cubic NiScLiSi in F$\bar{4}$3m, #216 / WC / conventional cell volume: 208.7 Å³ / number of atoms in the cell: 16
rhombohedral SnMg$_2$Pb$_2$Se$_5$ in R3m, #160 / PET-MAD-S 1.6 (machine-learned potential) / volume of the unit cell (hexagonal axes): 1527 Å³ / number of formula units Z: 6
monoclinic RuHfSr$_2$O$_6$ in C2/m, #12 / MACE-MPA-0 (machine-learned potential) / cell volume (Z = 2): 265.4 Å³
cubic AgMo$_3$ in Pm$\bar{3}$n, #223 / EAM (force field) / conventional cell volume: 132.6 Å³ / number of atoms in the cell: 8 / volume per atom: 16.58 Å³
Mo2S3Te in P3m1 / rev-vdW-DF2 / cell volume V: 234.0 Å³ / number of formula units Z: 2 / volume per atom: 19.50 Å³
Pd7In in I4/mmm / PBEsol / volume of the unit cell: 240.9 Å³ / number of atoms in the cell: 16
rhombohedral WScC$_2$ in R$\bar{3}$m, #166 / r²SCAN / conventional cell volume (hexagonal axes, Z = 3): 133.2 Å³
tetragonal NaLa$_3$GeMo$_3$O$_{16}$ in P$\bar{4}$, #81 / HSE06 / cell volume V: 331.2 Å³ / number of formula units Z: 1